DFT results

Task: estimate the r²SCAN result for Sc4PNS2 (No. 10).
Answer: 3d-projected local density of states at the Fermi level per eV per scandium atom 0.58, 3p-projected local density of states at the Fermi level per eV per phosphorus atom 0.066, 2p-projected local density of states at the Fermi level per eV per nitrogen atom 0.045 and 3p-projected local density of states at the Fermi level per eV per sulfur atom 0.067

Q: What does r²SCAN give for Y5MgRh6 (No. 71)?
A: The 4d-projected local density of states at the Fermi level per eV per yttrium atom is 0.28 and the 4d-projected local density of states at the Fermi level per eV per rhodium atom is 0.22.

Task: estimate the r²SCAN result for MnCo6As4 (No. 187).
Answer: 3d-projected local density of states at the Fermi level per eV per manganese atom 0.17, 3d-projected local density of states at the Fermi level per eV per cobalt atom 0.55, 4s-projected local density of states at the Fermi level per eV per arsenic atom 0.031 and 4p-projected local density of states at the Fermi level per eV per arsenic atom 0.20

Q: What does r²SCAN give for Ti2V4C3P3 (No. 15)?
A: The 3d-projected local density of states at the Fermi level per eV per titanium atom is 0.34, the 3d-projected local density of states at the Fermi level per eV per vanadium atom is 0.66, the 2p-projected local density of states at the Fermi level per eV per carbon atom is 0.046 and the 3p-projected local density of states at the Fermi level per eV per phosphorus atom is 0.071.

Q: What does r²SCAN give for Sc2PtSi2 (No. 127)?
A: The 3d-projected local density of states at the Fermi level per eV per scandium atom is 0.60, the 5d-projected local density of states at the Fermi level per eV per platinum atom is 0.18 and the 3p-projected local density of states at the Fermi level per eV per silicon atom is 0.096.

Q: What does r²SCAN give for Ni12IrZn3 (No. 123)?
A: The 3d-projected local density of states at the Fermi level per eV per nickel atom is 0.80, the 5d-projected local density of states at the Fermi level per eV per iridium atom is 0.97 and the 3d-projected local density of states at the Fermi level per eV per zinc atom is 0.019.

Task: estimate the r²SCAN result for YRh4Ga6 (No. 187).
Answer: 4d-projected local density of states at the Fermi level per eV per yttrium atom 0.44, 4d-projected local density of states at the Fermi level per eV per rhodium atom 0.38, 4s-projected local density of states at the Fermi level per eV per gallium atom 0.040 and 4p-projected local density of states at the Fermi level per eV per gallium atom 0.26

Q: What does r²SCAN give for Sr4Pt3Zn (No. 25)?
A: The 4d-projected local density of states at the Fermi level per eV per strontium atom is 0.38, the 5d-projected local density of states at the Fermi level per eV per platinum atom is 0.13 and the 3d-projected local density of states at the Fermi level per eV per zinc atom is 0.006.

Task: estimate the r²SCAN result for NdHg2 (No. 191).
Answer: 5d-projected local density of states at the Fermi level per eV per neodymium atom 1.34 and 5d-projected local density of states at the Fermi level per eV per mercury atom 0.026

Q: What does r²SCAN give for Zr2Pt3Au3 (No. 155)?
A: The 4d-projected local density of states at the Fermi level per eV per zirconium atom is 0.66, the 5d-projected local density of states at the Fermi level per eV per platinum atom is 0.29 and the 5d-projected local density of states at the Fermi level per eV per gold atom is 0.093.

Task: estimate the r²SCAN result for Sc2AuSi2 (No. 127).
Answer: 3d-projected local density of states at the Fermi level per eV per scandium atom 0.75, 5d-projected local density of states at the Fermi level per eV per gold atom 0.13 and 3p-projected local density of states at the Fermi level per eV per silicon atom 0.21

Q: What does r2SCAN+rVV10 give for SrFeGe (No. 129)?
A: The 4d-projected local density of states at the Fermi level per eV per strontium atom is 0.046, the 3d-projected local density of states at the Fermi level per eV per iron atom is 0.053, the 4s-projected local density of states at the Fermi level per eV per germanium atom is 0.001 and the 4p-projected local density of states at the Fermi level per eV per germanium atom is 0.052.

Task: estimate the r²SCAN result for Ca3Th2UN6 (No. 12).
Answer: 3d-projected local density of states at the Fermi level per eV per calcium atom 0.35, 6d-projected local density of states at the Fermi level per eV per thorium atom 0.53, 5f-projected local density of states at the Fermi level per eV per thorium atom 0.088, 6d-projected local density of states at the Fermi level per eV per uranium atom 0.15, 5f-projected local density of states at the Fermi level per eV per uranium atom 1.24 and 2p-projected local density of states at the Fermi level per eV per nitrogen atom 0.033

Q: What does r²SCAN give for Ti3PdIn2 (No. 123)?
A: The 3d-projected local density of states at the Fermi level per eV per titanium atom is 0.75, the 4d-projected local density of states at the Fermi level per eV per palladium atom is 0.25, the 5s-projected local density of states at the Fermi level per eV per indium atom is 0.012 and the 5p-projected local density of states at the Fermi level per eV per indium atom is 0.093.

Q: What does r²SCAN give for ordered Hf0.75Ti0.25C (No. 221)?
A: The 5d-projected local density of states at the Fermi level per eV per hafnium atom is 0.073, the 3d-projected local density of states at the Fermi level per eV per titanium atom is 0.14 and the 2p-projected local density of states at the Fermi level per eV per carbon atom is 0.14.

Q: What does r²SCAN give for AgCuSe2 (C2/m)?
A: The 4d-projected local density of states at the Fermi level per eV per silver atom is 0.090, the 3d-projected local density of states at the Fermi level per eV per copper atom is 0.12 and the 4p-projected local density of states at the Fermi level per eV per selenium atom is 0.33.